{"formula": "beta-AlGaO3", "xc": "GGA-PBEsol", "unit-cell volume (20 atoms) [Å³]": 201.6}
{"formula": "orthorhombic Na2SnGeTe4", "sg": "#42", "xc": "HSE06", "unit-cell volume [Å³]": 1195, "number of formula units Z": 4}
{"formula": "La4Au3Cu", "sg": "Pmm2", "xc": "GGA-PBEsol", "unit-cell volume (8 atoms) [Å³]": 208.0, "volume per atom [Å³]": 26.00}
{"formula": "TaNb2SiC4", "sg": "P3m1", "xc": "PET-OMat-S (machine-learned potential)", "unit-cell volume (Z = 1) [Å³]": 107.5}
{"formula": "Rb3TaF8", "sg": "P63mc", "xc": "r²SCAN", "unit-cell volume [Å³]": 414.5, "number of atoms in the cell": 24}
{"formula": "orthorhombic MoPt3", "sg": "#47", "xc": "r2SCAN+SOC", "unit-cell volume (Z = 1) [Å³]": 60.68, "volume per atom [Å³]": 15.17}
{"formula": "monoclinic Cu2CoIrS4", "sg": "#6", "xc": "HSE06", "remark": "doubtful", "unit-cell volume [Å³]": 139.3, "number of formula units Z": 1, "volume per atom [Å³]": 17.41}
{"formula": "SrCaTiSnO6", "sg": "Pmm2", "xc": "LDA", "unit-cell volume [Å³]": 122.2, "number of formula units Z": 1, "volume per atom [Å³]": 12.22}
{"formula": "Ta4Nb4HfTiC10", "sg": "P2/m", "xc": "GGA-PBEsol", "unit-cell volume [Å³]": 220.2, "number of formula units Z": 1}
{"formula": "monoclinic Sn2GeSiO8", "sg": "#10", "xc": "MACE-MPA-0 (machine-learned potential)", "unit-cell volume [Å³]": 128.0, "number of formula units Z": 1}
{"formula": "trigonal Ca23HgSb8(BO3)8", "sg": "#156", "xc": "r2SCANh", "unit-cell volume (Z = 1) [Å³]": 1171}
{"formula": "zinc-blende cadmium telluride", "xc": "bond-order (force field)", "unit-cell volume [Å³]": 272.7, "number of atoms in the cell": 8}
{"formula": "triclinic La8Sc7SbO24", "sg": "#2", "xc": "HSE06", "unit-cell volume [Å³]": 542.4, "number of atoms in the cell": 40}
{"formula": "orthorhombic Ge5SnSe4Te2", "sg": "#25", "xc": "r²SCAN", "unit-cell volume (12 atoms) [Å³]": 310.8, "volume per atom [Å³]": 25.90}
{"formula": "B2 AuMg", "sg": "Pm-3m", "xc": "PBEsol+D3(BJ)", "unit-cell volume [Å³]": 32.92, "number of formula units Z": 1, "volume per atom [Å³]": 16.46}
{"formula": "Eu2CN2O2", "sg": "P-3m1", "xc": "GGA-PBEsol", "unit-cell volume (Z = 1) [Å³]": 101.7}